Simulation summary

1. La4CICl4 (C2/m): r²SCAN+rVV10 unit cell volume 602.2 Å³, number of atoms in the cell 20
2. MgLi4P2 (P42/mnm): PBEsol (remark: doubtful: two programs disagree under PBEsol) unit cell volume 205.0 Å³, number of atoms in the cell 14, volume per atom 14.64 Å³
3. Y6S3Te2Se4 (P1): r²SCAN+D3(BJ) unit cell volume (15 atoms) 432.0 Å³, volume per atom 28.80 Å³
4. YCu4Al2 (I4/mmm): r²SCAN unit cell volume (14 atoms) 206.2 Å³, volume per atom 14.73 Å³
5. Sr2PtCu3 (R-3m): r²SCAN unit cell volume (hexagonal axes) 343.6 Å³, number of formula units Z 3
6. Sn3GeC2 (Imm2): PBE unit cell volume 258.9 Å³, number of atoms in the cell 12, volume per atom 21.57 Å³
7. CdSn3S4 (P4/mmm): PET-OMat-S (machine-learned potential) unit cell volume 192.1 Å³, number of formula units Z 1
8. Ti$_6$W$_5$Ru (Immm): r²SCAN unit cell volume (24 atoms) 376.3 Å³
9. ZnCu$_4$ (C2/m): r²SCAN unit cell volume 118.6 Å³, number of formula units Z 2, volume per atom 11.86 Å³
10. Ba2AgAuAsP (Cm): PET-OMat-S (machine-learned potential) unit cell volume 659.5 Å³, number of atoms in the cell 24
11. CsBaSb (F-43m): r²SCAN unit cell volume (Z = 4) 633.5 Å³
12. TaNb3C4 (R-3m): MACE-MPA-0 (machine-learned potential) unit cell volume (hexagonal axes) 272.9 Å³, number of atoms in the cell 24, volume per atom 11.37 Å³
13. Hf3Zr3CoAl2 (P-62m): r²SCAN unit cell volume (9 atoms) 177.1 Å³, volume per atom 19.68 Å³
14. GeBiSe3 (R-3): MACE-MPA-0+D3(BJ) (machine-learned potential) unit cell volume (hexagonal axes, Z = 6) 824.5 Å³, volume per atom 27.48 Å³
15. Zr$_5$Ag (P4/mmm): PET-MAD-S 1.6 (machine-learned potential) unit cell volume 134.7 Å³, number of atoms in the cell 6
16. Mg2GePCl5 (P3m1): r²SCAN+rVV10 unit cell volume 205.5 Å³, number of formula units Z 1, volume per atom 22.83 Å³
17. ordered Hf$_{0.5}$Zr$_{0.5}$Zn (Fm$\bar{3}$m): PBEsol unit cell volume 280.9 Å³, number of atoms in the cell 16
18. GaAlNSb (R3m): PBE+D3 unit cell volume (hexagonal axes) 231.5 Å³, number of formula units Z 3
19. Sb$_6$Se$_4$S$_2$Te$_3$ (P$\bar{1}$): HSE06+D3 unit cell volume (15 atoms) 431.0 Å³
20. CrSe$_2$ (R$\bar{3}$m): rVV10 unit cell volume (hexagonal axes, Z = 3) 193.0 Å³
21. HfZrMo$_4$O$_{16}$ (C2/m): r²SCAN+D3(BJ) unit cell volume 635.8 Å³, number of formula units Z 2, volume per atom 14.45 Å³
22. Ta (Im$\bar{3}$m): r²SCAN unit cell volume (2 atoms) 36.31 Å³
23. Ti$_3$Ni$_{16}$Ru$_4$P$_6$ (I4mm): r²SCAN unit cell volume (58 atoms) 686.1 Å³, volume per atom 11.83 Å³
24. ScNb$_2$VB$_4$ (Amm2): PBE unit cell volume 179.3 Å³, number of formula units Z 2
25. HfPt$_5$ (Cmmm): HSE12s unit cell volume (Z = 2) 188.6 Å³, volume per atom 15.72 Å³
26. Rh$_4$Zn$_3$Sn (R$\bar{3}$m): r²SCAN unit cell volume (hexagonal axes) 338.6 Å³, number of formula units Z 3, volume per atom 14.11 Å³
27. MgCd2Zn2O5 (Cm): AM05 unit cell volume 271.8 Å³, number of formula units Z 2
28. Cu$_{13}$Mg$_6$Co$_4$Sb$_3$O$_{26}$ (R3): r²SCAN+U unit cell volume (hexagonal axes) 1767 Å³, number of atoms in the cell 156
29. ordered Ga$_{0.75}$Al$_{0.25}$P$_{0.5}$As$_{0.5}$ (Pmm2): HSE06 unit cell volume (8 atoms) 173.2 Å³, volume per atom 21.65 Å³
30. Ca$_5$Ga$_6$O$_{14}$ (Cmc2$_1$): r²SCAN unit cell volume (100 atoms) 1356 Å³
31. Mo$_3$Al$_5$ (Cmmm): PET-OMAD-S (machine-learned potential) unit cell volume 236.6 Å³, number of formula units Z 2
32. Sr$_2$Zr$_2$N$_5$ (P4/mmm): MACE-MPA-0 (machine-learned potential) unit cell volume 149.5 Å³, number of formula units Z 1